Ga4BAs3Sb2 [Cm]
functional: DFT-PBEsol
lowest optical phonon at the zone centre (negative if imaginary): 51.97 cm⁻¹

La4AgAuSn4 [Cm]
functional: PET-OMAD-S (machine-learned potential)
remark: without LO-TO splitting
highest zone-center phonon frequency: 159 cm-1

BeHg3TeS3 [R3m], -2.4% axial strain along [1-100] at fixed cross-section
functional: MACE-MPA-0 (machine-learned potential)
energy relative to the unstrained cell: 3.109 meV/atom
uniaxial stress, positive in tension: -1.636 GPa

Sr3Th3NpN8 [R-3m]
functional: DFT-r2SCAN
calculated least direct gap: 1.53 eV
calculated band gap with spin-orbit coupling: 1.28 eV

LaNiSb [F-43m], (111) slab, terminated by Sb over Ni, from the bulk band edges
functional: DFT-r2SCAN
surface ionization energy: 5.34 eV

Cu7MgRh6O14 [R-3], double counting: following, bands: pbesol, kelvin: 600
functional: PBEsol+DMFT at 600 K with no U on the anions, paramagnetic
paramagnet's gap by DMFT: 0.0 eV
mass enhancement by DMFT: 1.03
electronic heat capacity coefficient γ by DMFT, per formula unit: 31.1 mJ/(mol K²)
paramagnet's largest lasting local moment along one axis by DMFT: 0.00 μB
largest instantaneous local moment along one axis by DMFT: 1.10 μB

La5O2NS4 [C2/m]
functional: DFT-HSE06
calculated least direct gap: 2.76 eV
calculated band gap with spin-orbit coupling: 2.26 eV

LuAgMo2O8 [P-3m1]
functional: DFT-r2SCAN
remark: doubtful
mean electron effective mass: 2.23 m_e

Tl3TmBi2Te6 [C2/m]
functional: r2SCAN+rVV10
formation energy: -0.63 eV/atom

Ga2SeTe2 [Cc], -0.5% (010) biaxial strain
functional: DFT-PBEsol
lowest optical phonon at the zone centre (negative if imaginary): 36.35 cm⁻¹

RhIr2Zn5 [I4/mmm]
functional: DFT-r2SCAN
mean Bader charge (Rh): -0.51 e
mean Bader charge (Ir): -0.84 e
mean Bader charge (Zn): 0.44 e

KCaRhH6 [F-43m]
functional: DFT-r2SCAN
highest NQR line (H): 0.051 MHz

Sc2Ir5SiB2 [P4/mbm]
functional: r2SCAN+SOC
remark: The undoped crystal's own electrons and holes change the coefficient by 10 μV/K or more up to 10²¹ per cm³ at 300 K, up to 10²¹ at 600 K and up to 10²¹ at 900 K, and the second set's often at heavier doping and lower temperature too. Those values, of which some even have their sign reversed, hang on the overlap, and on giving electrons and holes the same relaxation time. r2SCAN can close a real gap. HSE06 gives these bands no gap
undoped conductivity over relaxation time (300 K): 200 ×10¹⁸ per Ω m s
undoped conductivity over relaxation time (600 K): 190 ×10¹⁸ per Ω m s
undoped conductivity over relaxation time (900 K): 190 ×10¹⁸ per Ω m s

Hf3Au4Si2 [P-62m]
functional: DFT-r2SCAN
calculated band gap with spin-orbit coupling: 0.00 eV

β-KBiS2
functional: r2SCAN+rVV10
shear modulus: 26.8 GPa
Young's modulus: 67.1 GPa
Poisson ratio: 0.25
density: 4.84 g/cm³
hydrostatic bulk modulus: 44.9 GPa
universal anisotropy index: 1.0

Yb5Pt2 [C2/c]
functional: DFT-r2SCAN
resistivity times mean free path along worst axis: 44.0 ×10⁻¹⁶ Ω m²

ScRhAuZn [I-4m2]
functional: DFT-r2SCAN
states at the Fermi level per eV per atom of its element (Sc 3d): 0.54
states at the Fermi level per eV per atom of its element (Rh 4d): 0.20
states at the Fermi level per eV per atom of its element (Au 5d): 0.035
states at the Fermi level per eV per atom of its element (Zn 3d): 0.008

chalcopyrite BeSnAs2 [I-42d], hydrogen at an interstitial site (H(i))
functional: r2SCAN with HSE06 band edges
zero phonon line (electron capture at charge 0): 0.85 eV
relaxation energy (electron capture at charge 0): 0.25 eV
mean phonon energy (electron capture at charge 0): 103 meV
classical barrier to nonradiative capture (electron capture at charge 0): 0.37 eV
emission peak if radiative (electron capture at charge 0): 0.60 eV
emission width at 300 K (electron capture at charge 0): 0.39 eV

Cd2HgZnTeSe2S [Pm]
functional: PBEsol+D3(BJ)
remark: doubtful: the gap is so narrow that the bands may be crossed or inverted
calculated band gap: 0.09 eV

fcc Ag(100)/tetragonal GeO2(100) interface
functional: r2SCAN+rVV10
remark: this method failed a lab check: work of separation
work of separation: 0.748 J/m²

Cs3RbCu2As2 [Pm]
functional: r2SCAN+rVV10 shifted to the HSE06 gap
calculated onset above band gap: 0.22 eV
onset of direct absorption at 10 per μm: 2.38 eV
direct absorption at 589 nm: 2.8 per μm
efficiency of an ideal solar cell 0.5 μm thick by direct absorption: 22.9 %

LaMnSbO [P4/nmm]
functional: DFT-r2SCAN
magnetisation: 0.00 T

NaCa2ScBr8 [P2/m]
functional: r2SCAN+rVV10
electron mass (at 16° from [10−1]): 7.6 m_e
electron mass (at 19° from [101]): 9.2 m_e
electron mass (along b): 40 m_e

Mn2Ti3V(PO4)6 [P1]
functional: r2SCAN+U
elastic constant (C11): 195 GPa
elastic constant (C12): 103 GPa
elastic constant (C13): 100 GPa
elastic constant (C22): 216 GPa
elastic constant (C23): 101 GPa
elastic constant (C33): 224 GPa

BiZrS2 [R-3m]
functional: DFT-r2SCAN
calculated band gap with spin-orbit coupling: 0.00 eV

HfPt4 [I4/m], at the lattice parameters of VPt4
functional: DFT-PBEsol
density of states within about 0.2 eV of the Fermi level: 0.903 states/eV per atom

InGaZnO4 [P2/m], substitutional lithium on the zinc site next to substitutional fluorine on the oxygen site (Li(Zn)–F(O)), ordered alloy
functional: DFT-HSE06
remark: shallow levels aren't counted
highest stable charge: 2 e
lowest stable charge: 0 e

Ta5Ru [C2/m], -1.5% biaxial strain in the (001) plane
functional: PBEsol+DMFT
largest lasting moment of a d shell in the paramagnet: 0.000 μB
largest instantaneous moment of a d shell: 1.507 μB
mass enhancement of the quasiparticles: 1.012

Gd4BC2Br3 [P21/m]
functional: DFT-r2SCAN
mean Bader charge (Gd): 1.67 e
mean Bader charge (B): 0.00 e
mean Bader charge (C): -2.21 e
mean Bader charge (Br): -0.75 e

TiVGaN [P-3m1]
functional: DFT-r2SCAN
quadrupole coupling size (V): 1.10 MHz
highest NQR line (V): 0.235 MHz
field gradient Vzz (Ga): -13.6 ×10²¹ V/m²
field gradient's asymmetry (Ga): 0.00
quadrupole coupling size (Ga): 56.2 MHz
highest NQR line (Ga): 28.1 MHz

Sn2P2Se6 [P21/c]
functional: r2SCAN+rVV10 and r2SCAN
electron Frohlich coupling: 1.92
electron polaron binding: 29 meV
electron polaron mass: 0.83 m_e
hole Frohlich coupling: 1.95
hole polaron binding: 30 meV
hole polaron mass: 0.97 m_e

Y5PTe5 [C2/m]
functional: r2SCAN+rVV10
elastic constant (C44): 24.0 GPa
elastic constant (C55): 47.4 GPa
elastic constant (C66): 24.0 GPa
elastic constant (C15): -18.6 GPa
elastic constant (C25): 1.3 GPa
elastic constant (C35): 14.0 GPa